Computed values

Pr12C6I17 in C2/c
functional: r2SCAN+rVV10
conventional cell volume: 4781 Å³
number of formula units Z: 4

Li3CuMg2Se4 in I-42m
functional: HSE06
conventional cell volume: 414.0 Å³
number of formula units Z: 2
volume per atom: 20.70 Å³

CsRbLiCdF6 in F-43m
functional: PBEsol
conventional cell volume (40 atoms): 619.6 Å³

Rb2NiCl5 in I4mm
functional: HISS
conventional cell volume (16 atoms): 482.9 Å³
volume per atom: 30.18 Å³